First-principles data

- AgCl4LiSn in #74: r2SCAN+rVV10 energy above the hull (EAH) 63 meV per atom, energy of cohesion 3.19 eV/atom, calculated density 3.61 g cm⁻³, formation enthalpy with spin-orbit coupling -1.253 eV/atom
- Ba5Bi3Cl in #140: r2SCAN+rVV10 energy above the hull (EAH) 116 meV per atom, energy of cohesion 3.68 eV/atom, calculated density 5.87 g cm⁻³, formation enthalpy with spin-orbit coupling -1.435 eV/atom
- Cu2F8GdK in #97: r2SCAN+U energy above the hull (EAH) 21 meV per atom, calculated density 4.74 g cm⁻³
- C13H13Cl3CuN4O2 in #2: r2SCAN+rVV10 energy above the hull (EAH) 175 meV per atom, energy of cohesion 4.86 eV/atom, calculated density 1.89 g cm⁻³
- PaRb3S4 in #65: r2SCAN+rVV10 energy above the hull (EAH) 43 meV per atom, energy of cohesion 4.38 eV/atom, calculated density 4.10 g cm⁻³, formation enthalpy with spin-orbit coupling -1.683 eV/atom
- Cl8NbOP in #62: r2SCAN+rVV10 energy above the hull (EAH) 0.0 meV per atom, energy of cohesion 3.62 eV/atom, calculated density 2.50 g cm⁻³
- Au2S4Sr in #88: r²SCAN energy above the hull (EAH) 0.0 meV per atom, energy of cohesion 3.71 eV/atom, calculated density 6.37 g cm⁻³, formation enthalpy with spin-orbit coupling -0.802 eV/atom
- Li2NpO6Pd in #146: r²SCAN energy above the hull (EAH) 53 meV per atom, energy of cohesion 4.90 eV/atom, calculated density 6.92 g cm⁻³, formation enthalpy with spin-orbit coupling -2.064 eV/atom
- C20H16N2 in P21: r2SCAN+rVV10 energy above the hull (EAH) 193 meV per atom, energy of cohesion 5.26 eV/atom, calculated density 1.31 g cm⁻³
- C6H6Cl2CuN4 in #4: r2SCAN+rVV10 energy above the hull (EAH) 180 meV per atom, energy of cohesion 4.73 eV/atom, calculated density 2.13 g cm⁻³
- Al2Br8Cu in #12: r2SCAN+rVV10 energy above the hull (EAH) 13 meV per atom, energy of cohesion 3.14 eV/atom, calculated density 3.77 g cm⁻³
- C18H30N4S2 in P-1: r2SCAN+rVV10 energy above the hull (EAH) 133 meV per atom, energy of cohesion 4.44 eV/atom, calculated density 1.25 g cm⁻³
- Br4CuKLi in #2: r2SCAN+rVV10 energy above the hull (EAH) 51 meV per atom, energy of cohesion 2.99 eV/atom, calculated density 3.52 g cm⁻³
- C3H5N3S in #14: r2SCAN+rVV10 energy above the hull (EAH) 193 meV per atom, energy of cohesion 4.40 eV/atom, calculated density 1.47 g cm⁻³
- Gd2O6W in #19: r²SCAN energy above the hull (EAH) 8 meV per atom, energy of cohesion 6.91 eV/atom, calculated density 8.15 g cm⁻³, formation enthalpy with spin-orbit coupling -3.233 eV/atom [measured: Gd2O6W (C2/c): formation enthalpy -2824 kJ/mol]
- CaCl6NaU in #163: r2SCAN+U energy above the hull (EAH) 43 meV per atom, calculated density 3.24 g cm⁻³